Calculated properties

1. amorphous Y0.86La0.14O1.5: r2SCAN meta-GGA (remark: a learned potential made the glass) static dielectric constant 19.5
2. amorphous Al0.57Y0.33Hf0.1OxNy (N/(N+O) = 0.39): r2SCAN meta-GGA (remark: a learned potential made the glass) static dielectric constant 14.1
3. amorphous Hf48Si35Al17 oxide: r2SCAN meta-GGA (remark: a learned potential made the glass) static dielectric constant 10.736
4. amorphous Si0.68Al0.32OxNy (N/(N+O) = 0.49): r2SCAN meta-GGA (remark: a learned potential made the glass) static dielectric constant 7.872
5. amorphous Ge23S26Se40Si11: r2SCAN meta-GGA (remark: a learned potential made the glass) static dielectric constant 7.094
6. amorphous Si0.55Ca0.2Zr0.17B0.08O1.76: r2SCAN meta-GGA (remark: a learned potential made the glass) static dielectric constant 7.56
7. amorphous Al0.34Nb0.11Te0.55O1.885: r2SCAN meta-GGA (remark: a learned potential made the glass) static dielectric constant 14.259
8. amorphous Ti37Ta33Nb30 oxide: r2SCAN meta-GGA (remark: a learned potential made the glass) static dielectric constant 21.9